With r²SCAN+rVV10, we obtain for MoTaTe4 (Pm, No. 6) an energy above hull (E_hull) of 22 meV per atom, an energy of cohesion of 4.40 eV/atom, a DOS(E_F) of 0.50 per eV per atom, a band value of the electronic specific heat coefficient of 7.08 mJ/(mol K²), a crystal density of 8.34 g/cm^3 and a formation enthalpy with spin-orbit coupling of -0.340 eV/atom. Calculations on NbRh2Zr3 (P4/mmm, No. 123) with DFT (r2SCAN) yield an energy above hull (E_hull) of 42 meV per atom, an energy of cohesion of 6.28 eV/atom, a DOS(E_F) of 0.68 per eV per atom, a band value of the electronic specific heat coefficient of 9.66 mJ/(mol K²) and a crystal density of 8.57 g/cm^3. With DFT (r2SCAN), we obtain for RuSn2Y2 (C2/m, No. 12) an energy above hull (E_hull) of 15 meV per atom, an energy of cohesion of 4.91 eV/atom, a DOS(E_F) of 0.46 per eV per atom, a band value of the electronic specific heat coefficient of 5.45 mJ/(mol K²), a crystal density of 7.09 g/cm^3 and a formation enthalpy with spin-orbit coupling of -0.702 eV/atom. Calculations on B2Mg3O8Pt (C2/m, No. 12) with DFT (r2SCAN) yield a constant-volume heat capacity at 50 K of 15 J/(mol K), a constant-volume heat capacity at 100 K of 64 J/(mol K), a constant-volume heat capacity at 200 K of 164 J/(mol K), a constant-volume heat capacity at 298 K of 224 J/(mol K), a constant-volume heat capacity at 600 K of 301 J/(mol K) and a constant-volume heat capacity at 1000 K of 329 J/(mol K). Calculations on Cu2F6Y (C2/m, No. 12) with DFT (r2SCAN) yield a constant-volume heat capacity at 50 K of 49.5 J/(mol K), a constant-volume heat capacity at 100 K of 110.7 J/(mol K), a constant-volume heat capacity at 200 K of 175.5 J/(mol K), a constant-volume heat capacity at 298 K of 198.9 J/(mol K), a constant-volume heat capacity at 600 K of 217.8 J/(mol K) and a constant-volume heat capacity at 1000 K of 222.3 J/(mol K). Calculations on TiPdSn (P63/mmc) with DFT (r2SCAN) yield an energy above hull (E_hull) of 92 meV per atom, an energy of cohesion of 4.56 eV/atom, a DOS(E_F) of 0.56 per eV per atom, a band value of the electronic specific heat coefficient of 3.96 mJ/(mol K²), a crystal density of 8.53 g/cm^3 and a formation enthalpy with spin-orbit coupling of -0.539 eV/atom. Calculations on Nb4CoGa (P4/mcc) with DFT (r2SCAN) yield an energy above hull (E_hull) of 32 meV per atom, an energy of cohesion of 5.75 eV/atom, a DOS(E_F) of 0.85 per eV per atom, a band value of the electronic specific heat coefficient of 12.06 mJ/(mol K²) and a crystal density of 8.48 g/cm^3. Calculations on AgIn2 with Pb on 3 of 16 In sites with DFT (r2SCAN) yield a volume change vs. the unreacted elements of -3.18 %, a formation energy relative to the pure elements of -0.0223 eV/atom and a decomposition energy (compound minus competing phases) of 0.0174 eV/atom. Calculations on PtSn2 with DFT (r2SCAN) yield a volume change vs. the unreacted elements of -3.36 %, a formation energy relative to the pure elements of -151.17 kJ/mol, a decomposition energy (compound minus competing phases) of -6.78 kJ/mol, a Young modulus of 82.400 GPa, a K of 106.1 GPa and a G of 30.1 GPa. With PET-OMAD-S (machine-learned potential), we obtain for As2BaCa2 (P-3m1, No. 164) a S_298.15 of 198.85 J/(mol K). With PBEsol+DMFT, we obtain for AlNi6Se2 (I4mm, No. 107) (lattice parameters set to Ni6AlTe2 values) an electronic specific heat coefficient C_el/T of 26.127 mJ/(mol K²). Calculations on Mn4NiPd5 (C2/m, No. 12) with DFT (r2SCAN) yield an energy above hull (E_hull) of 51 meV per atom, an energy of cohesion of 4.23 eV/atom, a DOS(E_F) of 0.37 per eV per atom, a band value of the electronic specific heat coefficient of 8.8 mJ/(mol K²) and a crystal density of 9.41 g/cm^3.